DFT results

Ru₃Ni in Pmm2, #25, -1.5% biaxial strain in the (001) plane / r²SCAN / longest distance from Ni to its first shell of neighbours: 2.680 Å / strain normal to the (001) plane: 1.274 %